Computed values

formula & symmetry & functional & remark & net moment [μB/formula unit] \\
\hline
Tl2Cu2AuBr6 & P-1 & r2SCAN+rVV10 & - & 0.00 \\
cubic CaVO$_{3}$ & Pm$\bar{3}$m, no. 221 & vdW-DF & doubtful & 0.41 \\
KAg$_{2}$F$_{4}$ & I4/mmm, no. 139 & r2SCAN+rVV10 & - & 0.00 \\
VWPt14 & P4/mmm & r²SCAN & - & 0.00 \\